Calculated properties

r²SCANh gives tetragonal Mn3O4 (trimanganese tetraoxide) [I4_1/amd] a calculated lowest direct bandgap of 2.27 eV, a ρ of 4.88 g/cc and an energy above the convex hull of competing phases of -68 meV per atom. Measurements on it find a density of 4.8 g/cm³ (hausmannite, artificial oxide, specific gravity).

DFT (r2SCAN) gives sudburyite (palladium antimonide) [P6_3/mmc] an incompressibility of 115 GPa.

DFT (r2SCAN) gives CaBeAsF [P4/nmm] a formation enthalpy of -2.08 eV/atom.

DFT (r2SCAN) predicts that ScTaRh2Sb2 [Pmn21] has an electron density-of-states effective mass of 1.3 mₑ, an electron effective density of states (Nc) at room temperature of 3.7e+19 cm⁻³, an energy of the next conduction band above the lowest one of 0.00 eV, a hole effective mass mh* of 0.70 mₑ, a density-of-states mass md* for holes of 1.6 mₑ and a VB effective density of states at room temperature of 4.9e+19 cm⁻³.

AMSET (on HSE06's bands) gives In3As2P [P3m1] (wavelength: 850, thickness: 1500, diameter: 30, bias: 3, gap: HSE06, bands: hse06) an electron drift mobility in the photodiode of 6952.7 cm² V⁻¹ s⁻¹ and a photodiode hole mobility μh of 282.5 cm² V⁻¹ s⁻¹.

HSE06+SOC gives an In0.125Ga0.875As0.75P0.25/GaAs heterostructure on GaAs(001) a CBO (GaAs − In0.125Ga0.875As0.75P0.25) of 0.005 eV, a VBO (In0.125Ga0.875As0.75P0.25 − GaAs) of -0.077 eV, a calculated bandgap of In0.125Ga0.875As0.75P0.25 of 1.377 eV and a calculated bandgap of GaAs of 1.304 eV.

WC predicts that a neutral Sr monovacancy in hexagonal BaSrAu4 [P6/mmm] (24 atoms per supercell) has a DOS within ~0.4 eV of EF of 0.282 states/eV per atom.

DFT (r2SCAN) gives trigonal MgHg3S4 [P3m1] (sheared by +4.5% between the [1-100] and [0001] axes) a softest optical mode frequency at q = 0 (negative if unstable) of 20.08 cm-1.

r²SCAN+rVV10 with HSE06 band edges gives a S monovacancy in tetragonal Cd4Te2SeS [I-42m] (remark: further charges may be stable) a zero-phonon line for electron capture in charge state +1 of 1.01 eV, a mean phonon energy of the q → q − 1 electron-capture transition with q = +1 of 11 meV and a classical barrier for nonradiative electron capture in the +1 charge state of 0.04 eV.

DFT (r2SCAN) predicts that Nb2AlC MAX phase [P63/mmc] has a wavelength of the dip in reflectivity of 480 nm and a R at the reflectance dip of 41 %.

DFT (r2SCAN) predicts that rhombohedral Sr3Ni3Ga4 [R3m] has a mean Bader charge on strontium atoms of 1.32 e, a mean Bader charge on nickel atoms of -0.64 e and a mean Bader charge on gallium atoms of -0.51 e.

DFT (r2SCAN) predicts that the (211) surface of Nb3Ni [Pm-3n] (no spin) has a γ_surf of 2.42 J m-2.